{"compound": "non-crystalline Ni–W–N (52 at.% Ni, 36 at.% W and 12 at.% N)", "method": "r²SCAN", "remark": "a learned potential made the glass; this method failed its lab check", "thermal conductivity κ at 100 K [W/(m K)]": 1.93, "thermal conductivity κ at 150 K [W/(m K)]": 2.75, "thermal conductivity κ at 200 K [W/(m K)]": 3.54, "thermal conductivity κ at 250 K [W/(m K)]": 4.31, "thermal conductivity κ at 400 K [W/(m K)]": 6.62, "thermal conductivity κ at 500 K [W/(m K)]": 8.18}